DFT results

Crystal & Method & Result \\
\hline
Sn(100) on a BaF2(111) substrate & r2SCAN+rVV10 & spacing 2.50 Å \\
Ir(111) on a B-terminated ZrB2(0001) substrate & r2SCAN+rVV10 & spacing 1.90 Å \\
Al(001) on a MgF2(110) substrate & r2SCAN+rVV10 & spacing 1.91 Å \\
monolayer Sb2Te3 on NbN(100) & r2SCAN+rVV10 & spacing 2.858 Å; work function of the contact 3.176 eV; change of vacuum level on adding the sheet 0.939 eV \\
Mo(110) on a LiCl(001) substrate & r2SCAN+rVV10 & spacing 2.72 Å \\
Ti(0001) on a TaN-terminated Ta2N(10−11) substrate & r2SCAN+rVV10 & spacing 1.37 Å \\
Ag(111) on SrHfO3(001) (orthorhombic perovskite structure) & r2SCAN+rVV10 & spacing 2.15 Å \\
Re(0001) on InTaO4(−111) (wolframite structure) & r2SCAN+rVV10 & spacing 1.78 Å \\